{"formula": "TlAl4As3S2", "sg": "P-4m2, no. 115", "xc": "r2SCAN+rVV10", "volume of the conventional unit cell [Å³]": 229.5, "number of atoms in the cell": 10}
{"formula": "Ga", "sg": "Fm-3m", "xc": "r2SCAN+rVV10", "volume of the conventional unit cell [Å³]": 70.20, "number of atoms in the cell": 4}
{"formula": "In2AlP2As", "sg": "Imm2, no. 44", "xc": "PBE", "conventional cell volume (Z = 2) [Å³]": 303.6, "volume per atom [Å³]": 25.30}
{"formula": "GeH4", "sg": "P212121", "xc": "r2SCAN+rVV10", "unit-cell volume (Z = 4) [Å³]": 256.6}
{"formula": "Zn3Mn2O7", "sg": "Cmc21, no. 36", "xc": "r2SCAN+U", "cell volume V (48 atoms) [Å³]": 458.9}
{"formula": "RuCoAg2", "sg": "Fm-3m, no. 225", "xc": "PBE", "cell volume (Z = 4) [Å³]": 247.0}
{"formula": "Li5Tm3Mg2N6", "sg": "C2, no. 5", "xc": "r²SCAN", "volume of the conventional unit cell [Å³]": 350.4, "number of formula units Z": 2}
{"formula": "TaNb2Ga", "sg": "P4/mmm", "xc": "r²SCAN", "unit cell volume [Å³]": 68.66, "number of atoms in the cell": 4}
{"formula": "MgSn3O4", "sg": "I4mm, no. 107", "xc": "vdW-DF-C09", "volume of the unit cell (16 atoms) [Å³]": 276.3, "volume per atom [Å³]": 17.27}
{"formula": "LaOsRh2Si2", "sg": "Cmmm, no. 65", "xc": "r²SCAN", "cell volume V (12 atoms) [Å³]": 200.0}
{"formula": "Pt3Au2", "sg": "R-3m, no. 166", "xc": "r²SCAN", "volume of the conventional unit cell (hexagonal axes) [Å³]": 241.9, "number of formula units Z": 3}
{"formula": "dimanganese boride", "sg": "I4/mcm, no. 140", "xc": "PBEsol", "unit cell volume [Å³]": 102.8, "number of atoms in the cell": 12, "volume per atom [Å³]": 8.570}